Q: What does r2SCAN give for Ca₂Ir₂In₃ in C2/m, monoclinic?
A: The C46 is 2.0 GPa.

Task: estimate the r2SCAN+rVV10 result for C₃H₁₀CdCl₃N in Pnma, orthorhombic.
Answer: C44 7.9 GPa, C55 7.1 GPa and C66 5.7 GPa

Q: What does r2SCAN give for La4RhAgAu2 in R-3m?
A: The C11 is 79.4 GPa, the C12 is 71.8 GPa, the C13 is 58.3 GPa, the C33 is 99.7 GPa, the C44 is 15.5 GPa and the C14 is 8.3 GPa.

Task: estimate the r2SCAN+rVV10 result for YAlSe3 in Ama2 (remark: elastically unstable).
Answer: C44 -5.5 GPa, C55 25.4 GPa and C66 11.4 GPa

Q: What does r2SCAN give for MoMn2P12 in C2/c?
A: The C44 is 120 GPa, the C55 is 152 GPa, the C66 is 134 GPa, the C15 is 10.4 GPa, the C25 is 10.4 GPa and the C35 is -8.6 GPa.

Task: estimate the r2SCAN+U result for elpasolite Cs₂KCrF₆.
Answer: C11 79.8 GPa, C12 21.5 GPa and C44 16.2 GPa

Q: What does r2SCAN give for Cr₉FeB₆ in I4/m, tetragonal?
A: The C16 is 12.8 GPa.

Task: estimate the r2SCAN+rVV10 result for K2CeYSe4 in P2/m.
Answer: C44 26.2 GPa, C55 25.9 GPa, C66 29.2 GPa, C15 -9.5 GPa, C25 9.7 GPa and C35 -0.1 GPa

Task: estimate the r2SCAN+rVV10 result for K₂Sn₂S₅ in C2/c, monoclinic.
Answer: C46 -0.7 GPa

Task: estimate the r2SCAN result for Ti₂CoSi₂ in C2/m, monoclinic.
Answer: C44 113 GPa, C55 102 GPa, C66 114 GPa, C15 2.8 GPa, C25 6.0 GPa and C35 10.4 GPa

Task: estimate the r2SCAN+rVV10 result for AgSbS in Pnma.
Answer: C11 68.5 GPa, C12 33.0 GPa, C13 45.8 GPa, C22 70.6 GPa, C23 44.0 GPa and C33 63.9 GPa

Q: What does r2SCAN give for MgIr6Si4 in P-6m2?
A: The C11 is 393 GPa, the C12 is 190 GPa, the C13 is 192 GPa, the C33 is 359 GPa and the C44 is 102 GPa.